DFT results

CdI2-type platinum dioxide by LDA+U → volume per atom 10.8 Å3/atom
Fe3CrV2(PO4)6 (No. 1) by r2SCAN+U shifted to the HSE06 gap → static index of refraction (electronic only) 1.80, electronic contribution to the dielectric constant 3.24, refractive index at a wavelength of 589 nm 1.84, long-wavelength Δn 0.058, birefringence value (Δn) at λ = 589 nm 0.066, Abbe's number 24
intermetallic HfVIr (No. 74) by r2SCAN meta-GGA → average atomic basin volume of hafnium from Bader analysis 13.9 Å^3, average atomic basin volume of vanadium from Bader analysis 11.7 Å^3, average atomic basin volume of iridium from Bader analysis 22.8 Å^3
Pt(001) on Ga2O3(01−12) (corundum structure) by r2SCAN+rVV10 with HSE06 band edges → n-type barrier height 1.82 eV; vs observed: Pt on Ga2O3 (β): Schottky barrier for electrons 1.01 eV (single crystal, (-201) face, Richardson plot)